Computed values

r2SCAN meta-GGA predicts that V2Al2BaO8 (P-3, trigonal) (remark: another spin order may be lower) has a net moment of 2.00 μB per formula unit.
r2SCAN+rVV10 predicts that RbKNaTe3 (Amm2) has a net moment of 0.00 μB per formula unit.
r2SCAN meta-GGA gives Be2Cd3O5 (Cmcm, orthorhombic) a net moment of 0.00 μB per formula unit.
r2SCAN+U+rVV10 predicts that CrBaNaCl6 (P312, trigonal) has a net moment of 0.00 μB per formula unit.
r2SCAN+rVV10 gives Mg2TiN2 (P-3m1) a net moment of 0.00 μB per formula unit.
DFT (PBE) gives Ni2PBr (P3m1, trigonal) (remark: another spin order may be lower) a net moment of 0.94 μB per formula unit.
r2SCAN meta-GGA gives CaAl9HfO18B (P6_3/m, hexagonal) a net moment of 0.00 μB per formula unit.
PBEsol+SOC gives AuUSb2 (P4/nmm, tetragonal) (remark: not the ground state; doubtful) a net moment of 1.70 μB per formula unit.
HSEsol gives AgPd3Fe2 (P4/mmm, tetragonal) a net moment of 7.63 μB per formula unit.
r2SCAN meta-GGA gives YBaNa3O4 (Cm, monoclinic) a net moment of 0.00 μB per formula unit.
r2SCAN meta-GGA gives Zn5Ag4Sc (P4/mmm, tetragonal) a net moment of 0.00 μB per formula unit.
r2SCAN+rVV10 gives NaAlF4 (Cmcm) a net moment of 0.00 μB per formula unit.
r2SCAN+rVV10 predicts that KSb3O4Cl2 (Amm2, orthorhombic) has a net moment of 0.00 μB per formula unit.
r2SCAN+rVV10 predicts that RbCuZrTe3 (Cmcm) has a net moment of 0.00 μB per formula unit.
SCAN predicts that Mn2HgCdTe4 (P3m1, trigonal) (remark: not the ground state) has a net moment of 10.00 μB per formula unit.
r2SCAN+D4 gives P2I4NH3 (P1, triclinic) a net moment of 0.00 μB per formula unit.
HSE06 hybrid DFT predicts that sillimanite (Al2SiO5) (Pnma, orthorhombic) has a net moment of 0.00 μB per formula unit.
WC gives RuMnTiZr (F-43m, cubic) a net moment of 0.23 μB per formula unit.
DFT (PBEsol) gives ScIn4S6 (C2/m) a net moment of 0.00 μB per formula unit.
r2SCAN meta-GGA gives FeRa3O5 (I4/mcm, tetragonal) a net moment of 0.00 μB per formula unit.
r2SCAN meta-GGA gives CuCo2 (P-6m2) (remark: another spin order may be lower) a net moment of 3.47 μB per formula unit.
DFT (PBEsol) gives PuTe (Pm-3m) a net moment of 5.95 μB per formula unit.
r2SCAN+rVV10 gives TeAtI (Fmm2, orthorhombic) a net moment of 0.00 μB per formula unit.
r2SCAN meta-GGA gives Sc6ReN8 (Fm-3m) a net moment of 0.00 μB per formula unit.
DFT-LDA predicts that Fe3Ga (Pm-3n) has a net moment of 6.39 μB per formula unit.
r2SCAN meta-GGA predicts that Na2MoO4 (disodium molybdate) (P-1, triclinic) has a net moment of 0.00 μB per formula unit.
r2SCAN+rVV10 gives Zr2ScPo3Te3 (P-31m, trigonal) a net moment of 0.00 μB per formula unit.
DFT (PBEsol) predicts that Al4Ga2O9 (P-3c1, trigonal) has a net moment of 0.00 μB per formula unit.
DFT (PBEsol) predicts that cubic boron monoarsenide (F-43m, cubic) has a net moment of 0.00 μB per formula unit.
RPBE gives Mg4CoNi (C222) (remark: another spin order may be lower) a net moment of 0.95 μB per formula unit.
r2SCAN+rVV10 gives TlBiSe2 (Fd-3m) a net moment of 0.00 μB per formula unit.
r2SCAN meta-GGA gives CdPt2Y (Fm-3m, cubic) a net moment of 0.00 μB per formula unit.